DFT results

r2SCAN+rVV10 run on LiVMoF₆ (space group P4₂nm, no. 102) finished: unit cell volume (Z = 2) = 204.3 Å³
PBEsol run on AgBi₂ (space group Cmcm, no. 63) finished: unit-cell volume (Z = 4) = 332.8 Å³